We ran VASP (PBE, k-mesh) on the neutral OV center in 3C-SiC with a back Ge atom and found that its E_ZPL is 1.045 eV, its τ_rad is 72.9 ns and its projection of the Stark dipole onto the z axis is -1.17 D.